Calculated properties

## 2H-CuGaO2 in P63/mmc, electrons
r2SCAN+SOC results
thermopower at 600 K for a doping level of 1e+18 cm⁻³: -492 μV/K
thermopower at 600 K for a doping level of 1e+19 cm⁻³: -297 μV/K
thermopower at 600 K for a doping level of 1e+20 cm⁻³: -126 μV/K

## BaTi2O5 in C2/m, holes
r2SCAN+SOC results
thermopower at 600 K for a doping level of 1e+18 cm⁻³: 717 μV/K
thermopower at 600 K for a doping level of 1e+19 cm⁻³: 518 μV/K
thermopower at 600 K for a doping level of 1e+20 cm⁻³: 320 μV/K
thermopower at 600 K for a doping level of 1e+21 cm⁻³: 122 μV/K

## half-Heusler TiPdSn in F-43m, holes
HSE06+SOC results
thermopower at 600 K for a doping level of 1e+18 cm⁻³: 578 μV/K
thermopower at 600 K for a doping level of 1e+19 cm⁻³: 530 μV/K
thermopower at 600 K for a doping level of 1e+20 cm⁻³: 335 μV/K
thermopower at 600 K for a doping level of 1e+21 cm⁻³: 152 μV/K

## Na₂MgPb in P6₃/mmc, hole carriers
HSE06+SOC results
thermopower at 600 K for a doping level of 1e+18 cm⁻³: -5 μV/K
thermopower at 600 K for a doping level of 1e+19 cm⁻³: -3 μV/K
thermopower at 600 K for a doping level of 1e+20 cm⁻³: 17 μV/K
thermopower at 600 K for a doping level of 1e+21 cm⁻³: 39 μV/K

## K₂NiAs₂ in Cmcm, electron transport
HSE06+SOC results
thermopower at 600 K for a doping level of 1e+18 cm⁻³: -584 μV/K
thermopower at 600 K for a doping level of 1e+19 cm⁻³: -386 μV/K
thermopower at 600 K for a doping level of 1e+20 cm⁻³: -196 μV/K
thermopower at 600 K for a doping level of 1e+21 cm⁻³: -86 μV/K

## LaAsP₄ in P2₁/m, hole carriers
HSE06+SOC results
thermopower at 600 K for a doping level of 1e+18 cm⁻³: 606 μV/K
thermopower at 600 K for a doping level of 1e+19 cm⁻³: 476 μV/K
thermopower at 600 K for a doping level of 1e+20 cm⁻³: 283 μV/K
thermopower at 600 K for a doping level of 1e+21 cm⁻³: 104 μV/K

## Pb₃Ti₂O₇ in I4/mmm, electron transport
r2SCAN+SOC results
thermopower at 600 K for a doping level of 1e+18 cm⁻³: -630 μV/K
thermopower at 600 K for a doping level of 1e+19 cm⁻³: -431 μV/K
thermopower at 600 K for a doping level of 1e+20 cm⁻³: -234 μV/K
thermopower at 600 K for a doping level of 1e+21 cm⁻³: -62 μV/K

## ThPtSn in F-43m, electrons
HSE06+SOC results
thermopower at 600 K for a doping level of 1e+18 cm⁻³: -661 μV/K
thermopower at 600 K for a doping level of 1e+19 cm⁻³: -463 μV/K
thermopower at 600 K for a doping level of 1e+20 cm⁻³: -270 μV/K
thermopower at 600 K for a doping level of 1e+21 cm⁻³: -104 μV/K

## glauberite sodium calcium sulfate, electron transport
HSE06+SOC results
thermopower at 600 K for a doping level of 1e+18 cm⁻³: -502 μV/K
thermopower at 600 K for a doping level of 1e+19 cm⁻³: -306 μV/K
thermopower at 600 K for a doping level of 1e+20 cm⁻³: -130 μV/K

## CaBi₂PdO₆ in R3, electron transport
r2SCAN+SOC results
remark: The undoped crystal's own electrons and holes change the coefficient by 10 μV/K or more up to 10¹⁸ per cm³ at 900 K, and the second set's often at heavier doping and lower temperature too. Those values hang on the gap, and on giving electrons and holes the same relaxation time. r2SCAN usually makes a gap too narrow. HSE06 gives these bands a gap of 2.23 eV
thermopower at 600 K for a doping level of 1e+18 cm⁻³: -694 μV/K
thermopower at 600 K for a doping level of 1e+19 cm⁻³: -496 μV/K
thermopower at 600 K for a doping level of 1e+20 cm⁻³: -300 μV/K
thermopower at 600 K for a doping level of 1e+21 cm⁻³: -122 μV/K

## tetragonal strontium magnesium molybdate, electron transport
HSE06+SOC results
thermopower at 600 K for a doping level of 1e+18 cm⁻³: -735 μV/K
thermopower at 600 K for a doping level of 1e+19 cm⁻³: -537 μV/K
thermopower at 600 K for a doping level of 1e+20 cm⁻³: -341 μV/K
thermopower at 600 K for a doping level of 1e+21 cm⁻³: -162 μV/K

## BaAu2SnS4 in C2221, holes
r2SCAN+SOC results
remark: The undoped crystal's own electrons and holes change the coefficient by 10 μV/K or more up to 10¹⁸ per cm³ at 900 K, and the second set's often at heavier doping and lower temperature too. Those values hang on the gap, and on giving electrons and holes the same relaxation time. r2SCAN usually makes a gap too narrow. HSE06 gives these bands a gap of 1.40 eV
thermopower at 600 K for a doping level of 1e+18 cm⁻³: 509 μV/K
thermopower at 600 K for a doping level of 1e+19 cm⁻³: 314 μV/K
thermopower at 600 K for a doping level of 1e+20 cm⁻³: 138 μV/K
thermopower at 600 K for a doping level of 1e+21 cm⁻³: 28 μV/K

## Ba₃As₂P in P6̄2m, electron transport
r2SCAN+SOC results
remark: The undoped crystal's own electrons and holes change the coefficient by 10 μV/K or more up to 10¹⁸ per cm³ at 600 K and up to 10¹⁹ at 900 K, and the second set's often at heavier doping and lower temperature too. Those values hang on the gap, and on giving electrons and holes the same relaxation time. r2SCAN usually makes a gap too narrow. HSE06 gives these bands a gap of 0.91 eV
thermopower at 600 K for a doping level of 1e+18 cm⁻³: -486 μV/K
thermopower at 600 K for a doping level of 1e+19 cm⁻³: -306 μV/K
thermopower at 600 K for a doping level of 1e+20 cm⁻³: -140 μV/K
thermopower at 600 K for a doping level of 1e+21 cm⁻³: -49 μV/K

## thallium indium disulfide-III, electron transport
r2SCAN+SOC results
remark: The undoped crystal's own electrons and holes change the coefficient by 10 μV/K or more up to 10¹⁸ per cm³ at 600 K and up to 10¹⁹ at 900 K, and the second set's often at heavier doping and lower temperature too. Those values hang on the gap, and on giving electrons and holes the same relaxation time. r2SCAN usually makes a gap too narrow. HSE06 gives these bands a gap of 0.82 eV
thermopower at 600 K for a doping level of 1e+18 cm⁻³: -437 μV/K
thermopower at 600 K for a doping level of 1e+19 cm⁻³: -308 μV/K
thermopower at 600 K for a doping level of 1e+20 cm⁻³: -131 μV/K

## Ca₅Ga₂Sb₆ in Pbam, hole carriers
r2SCAN+SOC results
remark: The undoped crystal's own electrons and holes change the coefficient by 10 μV/K or more up to 10¹⁹ per cm³ at 300 K, up to 10²⁰ at 600 K and up to 10²⁰ at 900 K, and the second set's often at heavier doping and lower temperature too. Those values, of which some even have their sign reversed, hang on the gap, and on giving electrons and holes the same relaxation time. r2SCAN usually makes a gap too narrow. HSE06 gives these bands a gap of 0.30 eV
thermopower at 600 K for a doping level of 1e+18 cm⁻³: -20 μV/K
thermopower at 600 K for a doping level of 1e+19 cm⁻³: 18 μV/K
thermopower at 600 K for a doping level of 1e+20 cm⁻³: 150 μV/K
thermopower at 600 K for a doping level of 1e+21 cm⁻³: 20 μV/K

## PbZrO3 in R-3c, electrons
r2SCAN+SOC results
thermopower at 600 K for a doping level of 1e+18 cm⁻³: -611 μV/K
thermopower at 600 K for a doping level of 1e+19 cm⁻³: -414 μV/K
thermopower at 600 K for a doping level of 1e+20 cm⁻³: -227 μV/K
thermopower at 600 K for a doping level of 1e+21 cm⁻³: -97 μV/K